{"compound": "TiPdP", "space_group": "No. 189", "method": "r²SCAN", "magnetic moment on the titanium atom [Bohr magnetons]": 0.47}
{"compound": "MnPt5Sn", "space_group": "No. 123", "method": "r²SCAN", "magnetic moment on the manganese atom [Bohr magnetons]": 4.07, "magnetic moment on the tin atom [Bohr magnetons]": -0.03}
{"compound": "manganese metavanadate", "space_group": "No. 12", "method": "r²SCAN+U", "magnetic moment on the manganese atom [Bohr magnetons]": 4.10, "magnetic moment on the vanadium atom [Bohr magnetons]": 0.13}
{"compound": "TlMnGe2Br8", "space_group": "No. 2", "method": "r²SCAN+U+rVV10", "magnetic moment on the manganese atom [Bohr magnetons]": 3.99}